Computed values

titanium orthosilicate (P21) by GGA-PBEsol => unit-cell volume (Z = 2) 246.4 Å³
Y5Ga2O2 (Imma) by r²SCAN => unit-cell volume (Z = 4) 794.9 Å³
MgCd3S2Se2 (R3m) by HSE => unit-cell volume (hexagonal axes) 503.5 Å³, number of formula units Z 3, volume per atom 20.98 Å³
AuInS2 (Pmn21) by r²SCAN => unit-cell volume 202.7 Å³, number of atoms in the cell 8
MgMoF6 (Fm-3m) by r²SCAN => unit-cell volume 482.3 Å³, number of formula units Z 4
NaNbSe3 (R-3) by vdW-DF-cx => unit-cell volume (hexagonal axes, 30 atoms) 777.4 Å³
Au3Cd (I4/mmm) by r²SCAN => unit-cell volume 144.2 Å³, number of formula units Z 2, volume per atom 18.03 Å³
calcium thioaluminate (Cccm) by GGA-PBEsol => unit-cell volume 593.5 Å³, number of formula units Z 4
TiNbMoCu (F-43m) by SCAN => unit-cell volume 247.6 Å³, number of atoms in the cell 16, volume per atom 15.48 Å³
BaMo2N4 (I-4) by r²SCAN => unit-cell volume (14 atoms) 278.5 Å³, volume per atom 19.89 Å³
NiRu2Ir6 (C2/m) by r²SCAN => unit-cell volume 246.4 Å³, number of formula units Z 2
sulfate of potash (I4/mmm) by MACE-MPA-0 (machine-learned potential) (remark: doubtful: it relaxed to a cell whose proportions differ from the given one's by over 8%) => unit-cell volume (14 atoms) 211.6 Å³
Ga2Al2PSb3 (Amm2) by PET-OMat-S (machine-learned potential) => unit-cell volume 442.8 Å³, number of formula units Z 2
PbSi4O9 (P-6c2) by SevenNet-l3i5 (machine-learned potential) => unit-cell volume 345.2 Å³, number of formula units Z 2
MgZr2Pt9 (P4/mmm) by HSE => unit-cell volume 189.0 Å³, number of formula units Z 1
pyrochlore Er2Pt2O7 by r²SCAN => unit-cell volume (Z = 8) 1037 Å³
TiO2(B) (C2/m) by HSE => unit-cell volume (24 atoms) 283.2 Å³
Hf3CN2 (Cmmm) by GGA-PBE => unit-cell volume 288.1 Å³, number of formula units Z 4
BaLa2PbO6 (R-3) by MACE-MPA-0 (machine-learned potential) => unit-cell volume (hexagonal axes, Z = 3) 555.4 Å³, volume per atom 18.51 Å³
SnSiO4 (Pc) by rigid-ion Morse (force field) (remark: doubtful: it relaxed to a cell whose proportions differ from the given one's by over 8%) => unit-cell volume 199.2 Å³, number of formula units Z 2
MgZn2STeSe (C2) by GGA-PBEsol => unit-cell volume (Z = 4) 581.9 Å³
4H-barium manganese trioxide by r²SCAN => unit-cell volume (20 atoms) 253.4 Å³
In4O4SeS (P-6m2) by SevenNet-0 (machine-learned potential) => unit-cell volume (Z = 1) 158.2 Å³
Fe2Pt4Pd3 (C2/m) by EAM (force field) => unit-cell volume 250.6 Å³, number of formula units Z 2
chalcopyrite BeSiP2 by r2SCANh => unit-cell volume (Z = 4) 265.9 Å³
Sn3Mg3Se5Te (P3m1) by r²SCAN => unit-cell volume (Z = 1) 391.9 Å³
In4NAs2Sb (I-4) by PET-MAD-S 1.6 (machine-learned potential) => unit-cell volume (16 atoms) 414.1 Å³
Y2ZrN3 (P-3m1) by HSE => unit-cell volume 80.70 Å³, number of formula units Z 1
Hf8C3N2 (C2/m) by r²SCAN => unit-cell volume 384.8 Å³, number of formula units Z 2
SnGeW2O10 (Pm) by SevenNet-0 (machine-learned potential) => unit-cell volume (14 atoms) 254.8 Å³
GeSi4 (C2) by GGA-PBEsol => unit-cell volume 409.8 Å³, number of formula units Z 4
InGaSe2 (P4/mmm) by PET-OMat-S (machine-learned potential) => unit-cell volume 95.63 Å³, number of formula units Z 1